Task: estimate the PBEsol result for wurtzite SiC.
Answer: volume of the unit cell 41.34 Å³ and number of atoms in the cell 4